formula & symmetry & functional & volume of the conventional unit cell [Å³] & number of atoms in the cell \\
\hline
BaY$_{2}$S$_{4}$ (barium yttrium sulfide) & Pnma & HSEsol & 697.8 & 28 \\